1. tetragonal Al1 Ga3 P4 (space group No. 121), partner: Mg(0001), face: (1 0 2): r2SCAN meta-GGA r²SCAN adhesion energy per unit area on magnesium (0001) 0.90 J m⁻², wetting ratio W_ad/2γ with Mg(0001) (r²SCAN) 0.74, r²SCAN-calculated excess energy per unit area of the interface with Mg(0001) 0.66 J m⁻²